Simulation summary

Task: estimate the SevenNet-l3i5 (machine-learned potential) result for FeOSr3 [Pm-3m, No. 221].
Answer: unit cell volume (5 atoms) 142.0 Å³

Q: What does rev-vdW-DF2 give for BaBiO4Sb [C2/m, No. 12]?
A: The unit cell volume (Z = 4) is 568.1 Å³.

Task: estimate the r2SCAN-L result for CuNb [P4/mmm, No. 123].
Answer: unit cell volume 29.98 Å³ and number of formula units Z 1

Q: What does DFT (PBEsol) give for NiSi2Zr [P4/mmm, No. 123]?
A: The unit cell volume (Z = 1) is 56.61 Å³ and the volume per atom is 14.15 Å³.

Q: What does DFT (PBEsol) give for Nb2Pt5Ta2 [Immm, No. 71]?
A: The unit cell volume (18 atoms) is 287.8 Å³.

Task: estimate the r2SCAN meta-GGA result for GeIr3Pt3Si2 [P-62m, No. 189].
Answer: unit cell volume (9 atoms) 131.1 Å³

Q: What does r2SCANh give for BeGa2S4 [I-4, No. 82]?
A: The unit cell volume (Z = 2) is 268.1 Å³.

Q: What does r2SCAN+U give for Cu16O32TaY7 [C2, No. 5]?
A: The unit cell volume (Z = 2) is 1201 Å³ and the volume per atom is 10.72 Å³.

Q: What does r2SCAN meta-GGA give for delafossite CuLaO2 [R-3m, No. 166]?
A: The unit cell volume (hexagonal axes, 12 atoms) is 216.9 Å³.

Task: estimate the DFT (PBEsol) result for Br4KPdRb [Pmmm, No. 47].
Answer: unit cell volume 243.0 Å³ and number of formula units Z 1

Q: What does DFT (PBEsol) give for MgGa2S2Se2 [C2]?
A: The unit cell volume (14 atoms) is 326.0 Å³ and the volume per atom is 23.28 Å³.

Q: What does PET-OMat-S+D3(BJ) (machine-learned potential) give for Zn3SSe2 [Cmc21]?
A: The unit cell volume is 517.5 Å³, the number of formula units Z is 4 and the volume per atom is 21.56 Å³.

Q: What does revPBE give for HfO6Ti2 [C2, No. 5]?
A: The unit cell volume (18 atoms) is 391.2 Å³.

Q: What does r2SCAN+U give for FeO4RhZn [Imma, No. 74]?
A: The unit cell volume (28 atoms) is 304.1 Å³.

Q: What does vdW-DF-cx give for Fe2GaTi3 [P4/mmm, No. 123]?
A: The unit cell volume is 80.48 Å³ and the number of atoms in the cell is 6.

Q: What does DFT (PBEsol) give for Hf5ZrFeAs2 [Amm2]?
A: The unit cell volume is 328.8 Å³ and the number of formula units Z is 2.

Q: What does DFT (PBE) give for GaIn4N5 [R3m, No. 160]?
A: The unit cell volume (hexagonal axes) is 454.7 Å³ and the number of formula units Z is 3.

Task: estimate the DFT (PBEsol) result for AuCoMn2Sb2 [P-4m2, No. 115].
Answer: unit cell volume 109.6 Å³, number of formula units Z 1 and volume per atom 18.27 Å³

Q: What does vdW-DF3-opt1 give for AsHInRb [P6_3mc, No. 186]?
A: The unit cell volume is 205.8 Å³, the number of atoms in the cell is 8 and the volume per atom is 25.73 Å³.

Q: What does PET-OMAD-S (machine-learned potential) give for AlAsS2 [P2/c]?
A: The unit cell volume (Z = 2) is 153.0 Å³ and the volume per atom is 19.13 Å³.

Task: estimate the r2SCAN meta-GGA result for Cd5HgS3Te3 [P3m1].
Answer: unit cell volume 363.4 Å³, number of formula units Z 1 and volume per atom 30.28 Å³

Q: What does r2SCAN meta-GGA give for F6InP [R-3, No. 148]?
A: The unit cell volume (hexagonal axes) is 339.5 Å³, the number of atoms in the cell is 24 and the volume per atom is 14.15 Å³.

Q: What does r2SCAN+U give for F7LiMn2 [C2/c, No. 15]?
A: The unit cell volume is 457.2 Å³, the number of formula units Z is 4 and the volume per atom is 11.43 Å³.

Task: estimate the PET-OMAD-S (machine-learned potential) result for BaGaGeH [P3m1, No. 156].
Answer: unit cell volume 82.34 Å³ and number of formula units Z 1

Task: estimate the MACE-MPA-0 (machine-learned potential) result for Ti3Co2Ni2Zn [Cm].
Answer: unit cell volume (Z = 2) 208.6 Å³

Task: estimate the r2SCAN+rVV10 result for β-AuSe [C2/m].
Answer: unit cell volume 187.4 Å³ and number of formula units Z 4

Task: estimate the GFN1-xTB (tight binding) result for AlGa5N6 [P31m, No. 157].
Answer: unit cell volume (12 atoms) 154.2 Å³

Task: estimate the DFT (PBEsol) result for Rh2In2Sn [P-3m1].
Answer: unit cell volume (Z = 1) 94.23 Å³

Q: What does DFT (PBEsol) give for gallium mononitride (GaN)?
A: The unit cell volume (4 atoms) is 45.49 Å³.

Q: What does HSE06 hybrid DFT give for rutile TiO2 [P42/mnm]?
A: The unit cell volume (Z = 2) is 61.91 Å³ and the volume per atom is 10.32 Å³.

Q: What does r2SCAN meta-GGA give for Mn3Sn2Ti3 [Pn-3m, No. 224]?
A: The unit cell volume (16 atoms) is 269.3 Å³.

Q: What does DFT (PBEsol) give for sodium monosulfide (Na2S) [Pnma, No. 62]?
A: The unit cell volume is 251.0 Å³ and the number of atoms in the cell is 12.